DFT results

crystal, space group, functional, result
Ag2CoSn, "F-43m, #216", GGA-PBEsol, conventional cell volume (16 atoms) 256.5 Å³
holmium(III) hydroxide, "R3, #146", r2SCAN+rVV10, conventional cell volume (hexagonal axes) 261.4 Å³; number of formula units Z 3; volume per atom 12.45 Å³
C16H12N8O2, "P-1, #2", rVV10, conventional cell volume (38 atoms) 362.6 Å³; volume per atom 9.543 Å³
KOs2O6, "Fd-3m, #227", r²SCAN, conventional cell volume (72 atoms) 1027 Å³
Li6Hg3Tl, P21/m, r²SCAN, conventional cell volume 359.4 Å³; number of formula units Z 2
Si6CGe5, C2, GFN1-xTB (tight binding), conventional cell volume (Z = 2) 492.0 Å³; volume per atom 20.50 Å³
LiZrIrSn, "F-43m, #216", GGA-PBEsol, conventional cell volume (16 atoms) 264.4 Å³; volume per atom 16.52 Å³
Ti2As2O, "Cmcm, #63", GGA-PBE, conventional cell volume 468.2 Å³; number of formula units Z 4
Be3Si2, "P-3, #147", r²SCAN, conventional cell volume (Z = 4) 255.0 Å³
Sn2SeTe, Pmmn, GGA-PBEsol, conventional cell volume 230.4 Å³; number of formula units Z 2
BaBiO2I, "I4mm, #107", SevenNet-0 (machine-learned potential), conventional cell volume (Z = 2) 256.4 Å³
ordered Cs0.5Rb0.5InO, "P1, #1", HSE, conventional cell volume (6 atoms) 162.6 Å³